{"compound": "TaMoN2", "space_group": "Pmn21", "method": "DFT-r2SCAN", "cell volume [Å³]": 99.36, "number of atoms in the cell": 8, "volume per atom [Å³]": 12.42}
{"compound": "orthorhombic magnesium metasilicate (MgSiO₃)", "space_group": "Ibam, orthorhombic", "method": "DFT-r2SCAN", "cell volume [Å³]": 558.0, "number of atoms in the cell": 40}
{"compound": "cubic RhFe₃N", "space_group": "Pm-3m, cubic", "method": "DFT (LDA)", "cell volume [Å³]": 51.19, "number of atoms in the cell": 5}
{"compound": "monoclinic NpHg₂O₄", "space_group": "C2/c, monoclinic", "method": "r2SCAN+rVV10", "cell volume [Å³]": 481.3, "number of atoms in the cell": 28}
{"compound": "rhombohedral BaTa₂O₁₁As₂", "space_group": "R32, rhombohedral", "method": "DFT-PBEsol", "cell volume (hexagonal axes) [Å³]": 701.3, "number of formula units Z": 3, "volume per atom [Å³]": 14.61}
{"compound": "WC-type molybdenum monophosphide", "method": "DFT-PBE", "cell volume (2 atoms) [Å³]": 29.24, "volume per atom [Å³]": 14.62}
{"compound": "rhombohedral In₂PBi", "space_group": "R3m, rhombohedral", "method": "DFT-PBEsol", "cell volume (hexagonal axes, Z = 6) [Å³]": 749.5}
{"compound": "tetragonal ordered Cs₀.₅Rb₀.₅SrAs", "space_group": "P4mm, tetragonal", "method": "LC-ωPBE", "cell volume [Å³]": 239.0, "number of atoms in the cell": 6}
{"compound": "Y2Cl3", "space_group": "C2/m", "method": "r2SCAN+rVV10", "cell volume [Å³]": 511.4, "number of atoms in the cell": 20}
{"compound": "monoclinic HgSrSiTe₄", "space_group": "C2, monoclinic", "method": "DFT-r2SCAN", "cell volume [Å³]": 484.8, "number of formula units Z": 2}
{"compound": "cubic Fe₃Ti₃C", "space_group": "Fd-3m, cubic", "method": "DFT-PBE", "cell volume [Å³]": 1392, "number of atoms in the cell": 112}
{"compound": "monoclinic strontium carbonate (SrCO₃)", "space_group": "C2/m, monoclinic", "method": "DFT-r2SCAN", "cell volume (20 atoms) [Å³]": 270.4}